Computed values

PET-OMAD-S (machine-learned potential) gives Mg4ZnCd3Al4 [P-43m] a unit cell volume (12 atoms) of 257.1 Å³.
LDA gives RbCuPb2Cl6 [P4/mmm] a unit cell volume (Z = 1) of 309.7 Å³.
r²SCAN predicts that YZn2O6 [P-31m] has a unit cell volume of 106.9 Å³ and a number of atoms in the cell of 9.
r²SCAN predicts that Cu2RhTiO6 [P-1] has a unit cell volume of 416.8 Å³ and a number of atoms in the cell of 40.
HSE06 gives Ca2CdBi2 [Cmc21] a unit cell volume of 631.0 Å³ and a number of atoms in the cell of 20.
HISS predicts that Hg2Be3S2Te3 [Imm2] has a unit cell volume (Z = 2) of 463.1 Å³ and a volume per atom of 23.15 Å³.
AM05 gives hcp rhenium a unit cell volume of 28.91 Å³, a number of atoms in the cell of 2 and a volume per atom of 14.46 Å³.
mBEEF predicts that CuAlTe2 [I-42d] has a unit cell volume of 434.9 Å³, a number of formula units Z of 4 and a volume per atom of 27.18 Å³.
HSE03 predicts that NiB [Cmcm] has a unit cell volume (Z = 4) of 62.78 Å³.
r²SCAN+D4 gives Sb2SiTe4 [R-3m] a unit cell volume (hexagonal axes, Z = 3) of 640.1 Å³.
PBE predicts that Sc3RhPt2Sn3 [P-62m] has a unit cell volume of 174.8 Å³, a number of formula units Z of 1 and a volume per atom of 19.42 Å³.
MACE-MPA-0 (machine-learned potential) predicts that Fe4Co [I4/m] has a unit cell volume (10 atoms) of 117.8 Å³ and a volume per atom of 11.78 Å³.
PBEsol predicts that ordered Pd2Si0.5Ge0.5 [P-6m2] has a unit cell volume (6 atoms) of 85.59 Å³ and a volume per atom of 14.26 Å³.
r²SCAN gives HgAsO3 [P-31m] a unit cell volume of 157.1 Å³ and a number of atoms in the cell of 10.
r²SCAN predicts that α-magnesium hydride [P42/mnm] has a unit cell volume (6 atoms) of 59.79 Å³.
HSE03 predicts that NaVN2 [Fd-3m] has a unit cell volume of 539.0 Å³ and a number of atoms in the cell of 32.
optPBE-vdW predicts that LaPdAs [Cmcm] has a unit cell volume (12 atoms) of 274.9 Å³.
PBEsol predicts that Hf5NbC2N4 [P-3m1] has a unit cell volume (12 atoms) of 137.1 Å³ and a volume per atom of 11.42 Å³.
PBE+U predicts that EuCu2GeSe4 [P3121] has a unit cell volume of 593.8 Å³ and a number of formula units Z of 3.
r²SCAN gives CsSbTe2 [R-3m] a unit cell volume (hexagonal axes) of 478.8 Å³ and a number of atoms in the cell of 12.
PET-OMat-S (machine-learned potential) predicts that Pd3Ni13 [P-6m2] has a unit cell volume of 187.4 Å³ and a number of formula units Z of 1.
HSE06 gives Ra2SrF6 [P-62m] a unit cell volume (9 atoms) of 159.8 Å³.
MACE-MPA-0 (machine-learned potential) predicts that MoWCrPdN [Pmmm] has a unit cell volume (Z = 1) of 65.76 Å³.
r²SCAN+rVV10 gives CaF2-type uranium dinitride a unit cell volume (12 atoms) of 144.8 Å³ and a volume per atom of 12.07 Å³.